DFT results

Within DFT (r2SCAN), UFe2Si2 (space group I4/mmm, No. 139) is found to have an optical reflectivity R at 450 nm of 45 %, an optical reflectivity R at 550 nm of 51 %, an optical reflectivity R at 633 nm of 51 % and an optical reflectivity R at 650 nm of 51 %.
Within r2SCAN+rVV10, Ac3N3Br (space group R-3, No. 148) is found to have a net magnetization of 0.02 μ_B/atom.
RuPdAs (space group F-43m) was studied in DFT (r2SCAN), where its plasma energy equals 5.79 eV, its root mean square (RMS) electron velocity on the Fermi surface equals 6.90 ×10⁵ m/s and its ρλ equals 10.3 ×10⁻¹⁶ Ω m².
H2MnPCO6 (space group C2/m, No. 12) was studied in HSE03, where its calculated largest eigenvalue gap in the neighborhood of the Fermi level equals 4.074 eV, its calculated HOMO-LUMO energy gap ΔEHL equals 4.074 eV and its largest on-site spin moment equals 4.469 μ_B.
Within dielectric-dependent PBE0, amorphous Lu0.6La0.4O1.5 on 4H-SiC (remark: a learned potential made the glass) is found to have a calculated dielectric film band gap (Eg) of 5.307 eV.
Within DFT (r2SCAN), AgMgPt2O6 (space group Cmmm) is found to have a linear pressure coefficient of Eg of 1.2 meV/GPa, a calculated band-gap deformation potential dE_g/d ln V of -0.23 eV, a calculated direct band gap deformation potential ∂Eg,dir/∂ln V of -0.83 eV, a volume dependence of the magnetic moment, ∂ln m/∂ln V of 0.02 and a bulk modulus (K) of 185 GPa.
Within r2SCAN+rVV10 with HSE06 band edges, Pm-3m KTaO3(110) deposited on Amm2 BaTiO3(010), coincidence cell 2 is found to have a VBM of KTaO3 relative to BaTiO3 of -0.0975 eV and a CBM of KTaO3 relative to BaTiO3 of -0.183 eV.
The oxygen vacancy in low-temperature monoclinic barium bismuthate (space group P21/c, No. 14) (crystallographic site 4e at (0.21, 0.73, 0.46), synthesis conditions most favoring the defect) was studied in r2SCAN with HSE06 band edges (remark: further charges may be stable), where its formation energy (EF = Eg/2) equals 0.45 eV.
Within r2SCAN+rVV10, K2H2Po (space group C2/c) is found to have an energy above the hull (EAH) of 0.0 meV atom⁻¹, a crystal binding energy relative to isolated atoms of 2.44 eV/atom, a ρ of 3.37 g/cm3 and a heat of formation with spin-orbit effects included of -0.609 eV/atom.
KSn2VF8 (space group P-1) was studied in r2SCAN+U+rVV10, where its absolute local spin moment on V including SOC equals 1.51 μ_B and its net μ_spin (SOC) equals 2.00 μB per formula unit.
Antisite phosphorus on the gallium sublattice in wurtzite gallium(III) phosphide (space group P63mc, No. 186) was studied in r2SCAN with HSE06 band edges, where its zero-phonon line for electron capture in charge state +1 equals 1.19 eV, its relaxation energy for electron capture in charge state +1 equals 0.45 eV, its mean phonon energy ħω for electron capture at q = +1 equals 24 meV, its lower limit of the Huang-Rhys parameter for electron capture at q = +1 equals 18.7, its classical barrier height Eb for radiationless electron capture at defect charge +1 equals 0.31 eV and its PL peak position for radiative electron capture by the +1 charge state equals 0.74 eV.
Within hybrid DFT (HSE06), andalusite-type Al2GeO5 is found to have a calculated smallest direct band-gap energy Eg,dir of 5.74 eV, a ρ of 3.80 g/cm3 and an energy above the convex hull of competing phases of 9 meV atom⁻¹.
Cs2MgI2Cl2 (space group I4/mmm) was studied in r2SCAN+rVV10, where its net magnetization equals 0.00 μ_B/atom.
N vacancy in InAlN2 (space group Pna21) (site 4a at 0.1 0.15 0.41, in equilibrium with the phases into which the crystal would decompose) was studied in r2SCAN with HSE06 band edges, where its formation energy (EF = Eg/2) equals 1.86 eV.
Within DFT (r2SCAN), Fe3Rh3Ir2 (space group Pmmm, No. 47) is found to have a N_3d(EF) of Fe in states/(eV·Fe atom) of 0.46, a N_4d(EF) of Rh in states/(eV·Rh atom) of 0.80 and a N_5d(EF) of Ir in states/(eV·Ir atom) of 0.73.
YCo3Si7 (space group R-3c, No. 167) was studied in DFT (r2SCAN) (remark: metallic, and in good metals electrons carry most of the heat), where its bulk-to-shear modulus ratio equals 1.30, its longitudinal wave speed cL equals 7.98 km s⁻¹, its transverse elastic wave velocity vt equals 4.92 km s⁻¹, its mean acoustic wave velocity equals 5.43 km s⁻¹, its θ_Debye equals 684 K and its κ_min equals 1.8 W/(m K).
Magnesium diffusion via vacancies in Mg2CdS3 (space group Fdd2, No. 43) (ion charge: 2, path: the easiest) was studied in HSE06 on a learned potential's paths, where its migration energy equals 0.84 eV.
Within HSE12s, FeCoPd4Cu10 (space group C2/m, No. 12) is found to have a calculated bandgap energy of 0.00 eV.
MnInTeO6 (space group Pc, No. 7) was studied in r2SCAN+U, where its G-modulus equals 74.4 GPa, its Young's modulus equals 196 GPa, its Poisson coefficient equals 0.31, its ρ equals 6.26 g/cm3, its bulk modulus (K) equals 170 GPa and its A^U equals 1.0.
Within r2SCAN with HSE06 band edges, a substitutional tin impurity at the indium site in delafossite copper indium oxide (defect formation energy minimized over growth conditions) is found to have a formation energy (EF = Eg/2) of 0.39 eV.
MgSc2Ir (space group P4/mmm, No. 123) ((110)-plane biaxial strain: +1%) was studied in DFT-PBEsol, where its average volume per atom equals 20.2 Å^3/atom.
InAl2P3 (space group I-4m2, No. 119) (uniaxial strain ε = +2% along [001]) was studied in PET-OMat-S (machine-learned potential), where its E(ε) − E(0) equals 2.064 meV atom⁻¹ and its σ (uniaxial, tension positive) equals 1.522 GPa.
Within hybrid DFT (HSE06), C4H4N4O2Zn (space group P21/c, No. 14) is found to have a calculated smallest direct band-gap energy Eg,dir of 6.68 eV and a calculated band gap in the presence of spin-orbit coupling of 6.61 eV.
the Gd2GeO5(10-1) surface (space group P21/c, No. 14) (O termination above O and O) was studied in DFT (r2SCAN), where its vertical relaxation of surface oxygen (negative towards the centre of the slab) equals -0.07 Å.